Q: What does r2SCAN meta-GGA give for ScCoGa (#189) (remark: metallic, and in good metals electrons carry most of the heat)?
A: The Pugh's ratio B/G is 2.29, the compressional wave velocity is 5.23 km s⁻¹, the transverse speed of sound is 2.75 km s⁻¹, the mean sound velocity vm is 3.07 km s⁻¹, the Debye temperature TD is 368 K and the glass limit of κ_lat is 0.96 W/(m K).

Q: What does DFT (PBEsol) give for Nb5Mo4Fe (#123)?
A: The bulk modulus K is 227 GPa.

Task: estimate the r2SCAN meta-GGA result for CsBa2Sr4Ca2H5S6 (#139).
Answer: average volume per atom 24.4 Å3/atom

Task: estimate the r2SCAN+rVV10 result for Na4DyEr3Se8 (R-3m).
Answer: E above hull 0.0 meV atom⁻¹ and density 5.84 g/cm³

Q: What does r2SCAN meta-GGA give for Hf3BN2 (#71)?
A: The average volume per atom is 12.3 Å3/atom.

Task: estimate the r2SCAN meta-GGA result for Li2BaHfS4 (#121).
Answer: E above hull 71 meV atom⁻¹, cohesive energy 4.77 eV/atom, density 3.95 g/cm³ and SOC-corrected formation energy -1.847 eV/atom

Task: estimate the DFT-LDA result for FeCu4S4 (I-42m) (+2% uniaxial strain along [001]).
Answer: electronic density of states near the Fermi level (within about 0.2 eV) 0.398 states/eV per atom, spin polarization P close to the Fermi level 71.39 % and maximum local spin moment 2.872 Bohr magnetons

Q: What does SevenNet-0 (machine-learned potential) give for Sr2Sc2O5 (#123) (remark: without LO-TO splitting)?
A: The maximum zone-center phonon frequency (no LO-TO splitting) is 713 cm^-1.

Q: What does r2SCAN meta-GGA give for HoRe2 (#194)?
A: The ρλ product along the least favorable axis is 14.7 ×10⁻¹⁶ Ω m².

Task: estimate the r2SCAN meta-GGA result for CdVO3Cl (#62).
Answer: Pugh's ratio B/G 2.02, compressional wave velocity 4.39 km s⁻¹, transverse speed of sound 2.39 km s⁻¹, mean sound velocity vm 2.67 km s⁻¹, Debye temperature TD 312 K and glass limit of κ_lat 0.79 W/(m K)

Experiment gives SrC2 (tetragonal, I4/mmm) a formation enthalpy of -84.5 kJ/mol (298 K).
Q: What does r2SCAN meta-GGA give for SrC2 (#12)?
A: The enthalpy of formation is -0.22 eV/atom.

Q: What does HSE06 hybrid DFT give for V2PdAu (P4/mmm)?
A: The bulk modulus K is 210 GPa.

Task: estimate the r2SCAN+rVV10 result for Fr2LiAs (Cmcm).
Answer: E above hull 0.0 meV atom⁻¹, density 5.72 g/cm³ and SOC-corrected formation energy -0.550 eV/atom

Task: estimate the r2SCAN meta-GGA result for Ti15Mn8Co8Ga (#160).
Answer: largest local moment 3.33 Bohr magnetons, volume magnetization μ0M 0.00 T, absolute spin polarisation at the Fermi level 0.00 % and magnetic energy difference ΔE = E_other − EFM (lowest-energy other order) -6 meV per magnetic atom

Q: What does r2SCAN+rVV10 give for NiPdSe4 (#10)?
A: The imaginary dielectric function ε2 (interband only) at 3 eV is 9.1 and the imaginary dielectric function ε2 (interband only) at 5 eV is 3.2.

Task: estimate the r2SCAN+rVV10 result for C15H10F2O (#2).
Answer: per-atom electron population of the occupied F(2p) states 5.3 and normalized first moment of the occupied F 2p projected density of states about the VBM -6.07 eV

Task: estimate the SevenNet-l3i5 (machine-learned potential) result for HfRu4Pt (#216).
Answer: lowest q = 0 optical phonon frequency ν_opt (minus sign if imaginary) -58.10 cm^-1

Task: estimate the r2SCAN meta-GGA result for NiPt6Sb (#69).
Answer: nickel site moment 0.79 Bohr magnetons

Task: estimate the r2SCAN meta-GGA result for EuRh6Si4 (P-6m2).
Answer: NN Rh–Si separation 2.42 Å and NN Eu–Rh separation 3.08 Å

Q: What does r2SCAN meta-GGA give for Ba3PdSn3 (C2/m)?
A: The calculated band gap with SOC is 0.00 eV.

Task: estimate the r2SCAN meta-GGA result for Ir5CuGa4 (#123).
Answer: mean Bader effective charge QB of Ir -0.79 e, mean Bader effective charge QB of Cu 0.33 e and mean Bader effective charge QB of Ga 0.90 e

Task: estimate the r2SCAN with HSE06 band edges result for Na_Pb in NaPbB5O9 (#14) (remark: further charges may be stable).
Answer: E_ZPL (electron capture, initial charge 0) 3.88 eV, reorganization energy for electron capture by the q = 0 defect 1.44 eV, average phonon energy ⟨ħω⟩ for electron trapping at a defect of charge 0 110 meV, configuration-coordinate crossing-point barrier for electron capture by the 0 charge state 1.03 eV, Eem (radiative e⁻ capture, initial charge 0) 2.44 eV and emission linewidth at 300 K for electron capture by the 0 charge state 0.95 eV

Task: estimate the MS-PBEl result for Mg3As2O8 (#64).
Answer: electron effective mass m* 0.40 m_0

Task: estimate the r2SCAN meta-GGA result for In (Fm-3m).
Answer: intensity reflection coefficient at 450 nm 90 %, intensity reflection coefficient at 550 nm 89 %, intensity reflection coefficient at 633 nm 90 % and intensity reflection coefficient at 650 nm 90 %